Computed values

Compound & Symmetry & Case & Theory & Remark & Result & observed \\
\hline
LiH$_2$PO$_2$ (lithium hypophosphite) & C2/m & - & HSE06 & - & calculated bandgap energy 6.74 eV & - \\
La$_2$Rh$_4$InSn$_3$ & P-4m2 & - & r²SCAN & metallic, and in good metals electrons carry most of the heat & bulk-to-shear modulus ratio 4.49; v$_l$ 4.15 km/s; v$_t$ 1.72 km/s; Debye sound velocity v$_D$ 1.95 km/s; T$_D$ 207 K; κ$_{min}$ 0.54 W m⁻¹ K⁻¹ & - \\
Lu1.3Sc0.7Si2O7 & C2/m & random alloy & HSE06 & - & calculated electronic band gap E$_g$ with SOC included 6.53 eV; calculated band gap bowing parameter 0.07 eV; optical bowing coefficient including spin–orbit interaction 0.20 eV & - \\
NiRh$_2$Cu & Pmm2 & - & r²SCAN & - & magnetisation μ$_{0M}$ 0.51 T; electron spin polarisation at ε$_F$ -5 % & - \\
In(IO3)3 & P63 & - & r²SCAN & - & single-crystal elastic constant C11 61.1 GPa; single-crystal elastic constant C12 24.4 GPa; single-crystal elastic constant C13 22.8 GPa; single-crystal elastic constant C33 24.8 GPa; single-crystal elastic constant C44 18.0 GPa & - \\
Y$_2$Mo$_3$O$_{12}$ (yttrium molybdate) & Pba2 & electron transport & HSE06 & - & largest ratio of power factor to scattering time at room temperature 4.7 ×10¹⁰ W/(m K² s); largest ratio of power factor to scattering time at 600 K 7.1 ×10¹⁰ W/(m K² s); largest ratio of power factor to scattering time at 900 K 7.4 ×10¹⁰ W/(m K² s) & - \\
CoSnO$_3$ (cobalt metastannate) & R-3 & uniaxial [0001] strain of -3% & HSE06 & - & maximum site-projected spin moment 2.731 μB; strain energy 6.334 meV per atom; uniaxial stress (+ tensile, − compressive) -5.631 GPa & - \\
amorphous silicon strontium boron oxynitride (Sr/(Si+Sr+B) = 0.25, B/(Si+Sr+B) = 0.13, N/(N+O) = 0.39) & - & - & r2SCAN+rVV10 & a learned potential made the glass & average nearest-neighbor bond length 2.045 Å; formation energy E$_f$ -2.259 eV atom⁻¹ & - \\
Cu$_3$Ga$_3$SiSe$_8$ & P-4 & - & r2SCAN+SOC & - & atomic volume 22.4 Å³ per atom & - \\
FeAs$_2$S$_4$ & Pnma & - & derived from displacements and Berry phases for the dielectric response (r2SCAN) & - & wavenumber of the lowest infrared-active vibration 51 cm⁻¹ & - \\
ZrTi$_2$Co$_3$ & P4/mmm & - & r²SCAN & - & relative change in magnetic moment per unit volumetric strain, (dM/M)/(dV/V) 1.97; bulk modulus B 148 GPa & - \\
Y$_3$BiO$_3$ & C2/m & O$_\text{Bi}$ defect & r2SCAN with HSE06 band edges & - & zero-phonon line energy E$_{ZPL}$ for capture of a hole by the defect with charge -1 0.41 eV; Franck-Condon shift d$_{FC}$ for capture of a hole by a center of charge -1 0.33 eV; mean phonon energy E$_{ph}$ for capture of a hole by the -1 charge state 39 meV; lower bound to the Huang-Rhys S factor for hole capture at a centre in charge state -1 8.3; ΔE$_b$ (classical, nonradiative hole capture, q = -1) 0.00 eV & - \\
BN on MgAl2Se4 & - & - & r2SCAN+rVV10 & - & adhesion energy 13.9 meV/Å²; interlayer distance 3.48 Å; dipole-induced potential step at the interface -0.119 eV & - \\
Rb$_4$Mg$_3$VF$_{12}$ & Im-3m & - & r2SCAN+U & - & energy above the convex hull 1 meV per atom; mass per unit volume 4.21 g/cm3 & - \\
a-Te$_{0.63}$Se$_{0.21}$Ge$_{0.16}$ & - & - & r2SCAN+rVV10 & a learned potential made the glass & harmonic phonon specific heat at 500 K 0.227 J/g·K; harmonic phonon specific heat at 600 K 0.228 J/g·K & - \\
NaTlCeCl$_6$ & P-31c & - & r2SCAN+rVV10 shifted to the HSE06 gap & - & index of refraction at 589 nm for light polarized perpendicular to the c-axis 2.05; refractive index n in the crystallographic c direction at λ = 589 nm 2.09 & - \\
Ca4PdN & C2/c & - & r²SCAN & - & electric field gradient V$_{zz}$ at N -0.89 ×10²¹ V/m²; asymmetry parameter of the electric field gradient at N 0.60; size of the N NMR quadrupolar coupling C$_Q$ 0.440 MHz; maximum nitrogen nuclear quadrupole resonance (NQR) frequency 0.396 MHz & - \\
Cs$_2$K$_2$PuO$_6$ & C2/m & - & r²SCAN & - & calculated lowest direct bandgap including spin-orbit interaction 0.46 eV & - \\
TaMoN & P4/nmm & - & r2SCAN+rVV10 & - & electronic density of states near the Fermi level (within about 0.4 eV) 0.269 states/eV per atom & - \\
HfNb$_2$Mo (114) & Immm & - & r²SCAN & - & vacuum work function 3.88 eV & - \\
Sr$_2$RhAu & Amm2 & - & r²SCAN & - & Drude plasma frequency 1.57 eV; rms electron group velocity at E$_F$ 3.24 ×10⁵ m/s; product of resistivity and mean free path 72.8 ×10⁻¹⁶ Ω m²; smallest intraband plasma frequency 1.31 eV; maximum plasma energy ħω_p 1.84 eV; best-axis ρλ 49.5 ×10⁻¹⁶ Ω m² & - \\
IrF3 & R-3c & O on F's site, in the growth that favours it most & r2SCAN with HSE06 band edges & - & formation energy at the VBM for charge state 0 0.18 eV; formation energy at the VBM for charge state -1 2.55 eV & - \\
Y$_3$NiAlS$_7$ & P6$_3$ & - & r²SCAN & - & relative change in cell parameter a (%) for a relative volume change of 1% 0.36; per cent change in c-axis length for a unit-cell volume change of 1 per cent 0.28 & - \\
LaY3Mg2 & P4/mmm & - & r²SCAN & - & avg. Bader vol. (La) 37.3 Å^3; avg. Bader vol. (Y) 27.5 Å^3; avg. Bader vol. (Mg) 31.2 Å^3 & - \\
NpPN & Cmcm & - & r²SCAN & - & first-neighbor distance r(Np–N) 2.23 Å; smallest phosphorus–phosphorus separation d$_{min}$ 2.23 Å & - \\
Na$_2$TbAcSe$_4$ & P2/m & - & r2SCAN+rVV10 shifted to the HSE06 gap & - & refractive index along a* (λ = 589 nm) 2.38; refractive index along the b axis at 589 nm 2.52; refractive index n in the crystallographic c direction at λ = 589 nm 2.53 & - \\
KAg$_2$Cl$_3$ & Immm & - & r²SCAN & - & lowest optical phonon frequency at Γ (imaginary shown as negative) 14.64 cm⁻¹; mean electronic dielectric constant ε$_∞$ 3.365; polarization-averaged long-wavelength refractive index 1.835 & - \\
h-BN-type zinc(II) oxide & P6$_3$/mmc & - & r²SCAN & - & modulus of rigidity (G) 44.8 GPa; E 123 GPa; Poisson's coefficient ν 0.37; mass per unit volume 5.97 g/cm3; bulk modulus B 149 GPa; A^U 0.62 & ZnO (P63mc): shear modulus 44.2 GPa, Young's modulus 125 GPa (polycrystal, 298 K); ZnO (wurtzite, P63mc): Poisson's ratio 0.353 (Voigt average from measured single-crystal stiffnesses), bulk modulus 144 GPa (Voigt average from measured single-crystal stiffnesses); ZnO (zincite, P63mc): density 5.606 g/cm³ \\
C18H8N4Te2 & C2/m & - & HSE06+D3(BJ) & doubtful: it includes the strain energy of another functional's geometry & formation energy 0.19 eV atom⁻¹ & - \\
Sc3Zr13 & Amm2 & - & r²SCAN & - & avg. Bader vol. (Sc) 14.2 Å^3; avg. Bader vol. (Zr) 25.6 Å^3 & - \\
La$_2$(CN$_2$)$_3$ & C2/m & - & r²SCAN & - & energy above the convex hull 0.0 meV per atom; cohesive energy per atom 6.33 eV atom⁻¹; mass per unit volume 4.00 g/cm3 & - \\
BiCu$_3$Se$_4$ (001) & I-42m & a half-occupied layer of Cu termination above 2 Se & r²SCAN & - & scalar surface stress ½ Tr f (positive if tensile) 0.1 N/m & - \\